Simulation summary

* ZnRbP in P-6m2: MACE-MPA-0+D3(BJ) (machine-learned potential) lowest optical-branch frequency at the BZ center (negative for an imaginary mode) 78.71 cm⁻¹
* In5PAs4 in Imm2: PBEsol lowest optical-branch frequency at the BZ center (negative for an imaginary mode) 42.78 cm⁻¹, orientation-averaged phonon thermal conductivity at 300 K 20.59 W m-1 K-1, average κ_L at 300 K (isotopically pure) 20.62 W m-1 K-1 [observed: InAs0.8P0.2 (alloy, F-43m): thermal conductivity 0.15 W/(cm K) (polycrystal, 300 K, melt-grown)]